First-principles data

At the DFT-HSE06 level, amorphous As33Ge6Se46Si15 (remark: a learned potential made the glass) shows a computed band gap excluding tail states of 2.214 eV.